Simulation summary

Task: estimate the GGA-PBEsol result for In₂AlBAs₄ (space group Amm2) (at a pressure of 2 GPa) (remark: without LO-TO splitting).
Answer: highest zone-center phonon frequency 545 cm⁻¹

Q: What does r²SCAN give for Zn2As2O7 (space group C2/c) (at 300 K)?
A: The lattice thermal conductivity within one 100 nm grain (a) is 1.6 W/(m K), the lattice thermal conductivity within one 100 nm grain (b) is 2.0 W/(m K) and the lattice thermal conductivity within one 100 nm grain (c) is 2.3 W/(m K).

Q: What does r2SCAN shifted to the HSE06 gap + spin-orbit coupling give for PbAt2 (space group R-3m)?
A: The computed onset above band gap is 0.10 eV, the onset of direct absorption at 10 per μm is 1.65 eV, the direct absorption at 589 nm is 18 per μm and the efficiency of an ideal solar cell 0.5 μm thick by direct absorption is 25.5 %.

Task: estimate the r2SCAN+rVV10 result for Ba6PtAs2 (space group C2/m).
Answer: cohesive energy 3.76 eV/atom, density 4.33 g/cm³ and formation energy with spin-orbit coupling -0.897 eV/atom

Task: estimate the rev-vdW-DF2 result for Sn₂SeS (space group Pm) (superlattice, 3/3 stacking).
Answer: mean electron effective mass 0.30 electron masses

Q: What does r²SCAN give for Zn₄Ga (space group R-3m)?
A: The field gradient Vzz (Ga) is -4.10 ×10²¹ V/m², the field gradient's asymmetry (Ga) is 0.00, the quadrupole coupling size (Ga) is 16.9 MHz and the highest NQR line (Ga) is 8.47 MHz.

Q: What does r2SCAN+U give for attakolite (CaMnAl₄SiO₃(PO₄)₃(OH)₅)?
A: The quadrupole coupling size (Mn) is 46.3 MHz, the highest NQR line (Mn) is 13.7 MHz, the field gradient Vzz (Si) is 1.85 ×10²¹ V/m² and the field gradient's asymmetry (Si) is 0.11.

Q: What does r²SCAN give for La₂MnPt₄Sn₃ (space group P-4m2)?
A: The nearest neighbours (Pt–Sn) is 2.60 Å, the nearest neighbours (Mn–Pt) is 2.64 Å and the nearest neighbours (La–Sn) is 3.46 Å.